First-principles data

As1 La1 Te1 Y1 (space group No. 160) | r2SCAN+rVV10 | states at the Fermi level: 0.41 per eV per atom
Rh5 Y1 Zr4 (space group No. 123) | r2SCAN | mean Bader basin volume (Y): 15.5 Å³ | mean Bader basin volume (Zr): 13.4 Å³ | mean Bader basin volume (Rh): 22.7 Å³
HgZnO2 (space group R-3m) | HSE06 | lattice thermal conductivity in its best direction at 300 K by the Boltzmann equation in HSE06: 10.72 W/(m K)
Mg3Ni2Al (space group Fd-3m) | r2SCAN | interband ε2 (3 eV): 14 | interband ε2 (5 eV): 3.9
Cs2 Cu3 F12 Zr1 (space group No. 166) | r2SCAN | bulk modulus: 39 GPa
Ba1 C1 F1(20-1) surface (space group No. 12), F termination above C, from the bulk band edges | r2SCAN | surface ionization energy: 5.27 eV
amorphous HfSiO4, Pb on Hf's site, mean over sites, Fermi level at the valence band's top, against fcc Pb and hcp Hf | r2SCAN (remark: the same calculation in HSE06 failed its lab check; a learned potential made the glass) | formation energy (charge +1): 8.73 eV | formation energy (charge 0): 8.80 eV | formation energy (charge -1): 10.46 eV | formation energy (charge -2): 11.77 eV
Tl2Cr2VSe6 (space group C2/m) | r2SCAN | band centre from the Fermi level (filled shells, V 3d): -1.78 eV | electrons per atom (filled shells, Se 4p): 4.6 | band centre from the Fermi level (filled shells, Se 4p): -2.76 eV
glassy LaO (atomic ratio La:O = 40:60), beryllium-on-lanthanum substitution (BeLa) | HSE06 (remark: this method missed its lab check; a learned potential made the glass) | standard deviation over sites of the vertical level above valence band (charge 0 to -1): 0.37 eV
Na2 Pr1 Se4 Sm1 (space group No. 10) | r2SCAN+rVV10 | electron mass (at 6° from a): 0.46 m_e | electron mass (along b): 0.48 m_e | electron mass (at 6° from the normal to the ab plane): 0.66 m_e
Nb1 O10 V3 (space group No. 115), holes in the valence band | r2SCAN + SOC | Seebeck coefficient at 900 K (doping 1e+18 per cm³): 741 μV/K | Seebeck coefficient at 900 K (doping 1e+19 per cm³): 548 μV/K | Seebeck coefficient at 900 K (doping 1e+20 per cm³): 351 μV/K | Seebeck coefficient at 900 K (doping 1e+21 per cm³): 165 μV/K
spinel MgRh2O4 | r2SCAN | mean phonon frequency (Mg): 326 cm-1 | mean phonon frequency (Rh): 260 cm-1 | mean phonon frequency (O): 487 cm-1
Co4 Ga3 Ge1 (space group No. 123), [110] axis strained uniaxially by -0.5% | HSE06 | net magnetic moment: 0.42 μB/atom
Cl2 Hf1 I4 Rb2 (space group No. 12) | r2SCAN | lowest optical phonon at the zone centre (negative if imaginary): 11.07 cm⁻¹ | mean electronic relative permittivity: 3.518 | long-wavelength refractive index (mean over directions): 1.876
TiTeO3F2 (space group P21/m) | r2SCAN + SOC | valence spin splitting: 0.00 meV | valence spin splitting coefficient α: 0.00 eV Å | conduction spin splitting: 0.00 meV | conduction spin splitting coefficient α: 0.00 eV Å
Mg1 Sb2 Sc2 (space group No. 127) | r2SCAN | states at Fermi level with spin-orbit coupling: 0.23 per eV per atom
Bi1 C3 Lu1 N6 (space group No. 146), biaxially strained by +2% in the (0001) plane, cell otherwise fixed | r2SCAN | computed band gap: 3.13 eV
Ca1 O8 Sb2 V1 (space group No. 65) | r2SCAN+U | mean electron effective mass: 0.62 m_e
Au1 Cd1 Cs1 Te2 (space group No. 67) | r2SCAN+rVV10 shifted to the HSE06 gap | computed onset above band gap: 0.32 eV | onset of direct absorption at 10 per μm: 3.21 eV | direct absorption at 589 nm: 0.00 per μm | efficiency of an ideal solar cell 0.5 μm thick by direct absorption: 5.7 %
Ge2 Ni9 V1 (space group No. 123) | r2SCAN | interband ε2 (0.5 eV): 44 | interband ε2 (0.75 eV): 68 | interband ε2 (1 eV): 60 | interband ε2 (1.25 eV): 70 | interband ε2 (1.5 eV): 56 | interband ε2 (2 eV): 30
La4 O12 Ta1 V1 Zn2 (space group No. 2) | r2SCAN | density: 7.25 g/cm³ | energy above competing phases: 26 meV/atom | cohesive energy: 6.38 eV/atom
Bi1 Cs2 Na1 (space group No. 194) | r2SCAN+rVV10 | formation energy: -0.53 eV/atom
Au4 Ba2 Ga1 Sn3 (space group No. 115) | r2SCAN | states at the Fermi level: 0.44 per eV per atom
Sr3GeO5 (space group P-43m) | PBEsol | lowest optical phonon at the zone centre (negative if imaginary): 95.36 cm⁻¹ | mean lattice thermal conductivity at 300 K: 3.186 W/(m K) | mean lattice thermal conductivity at 300 K with a single isotope of each element: 3.192 W/(m K)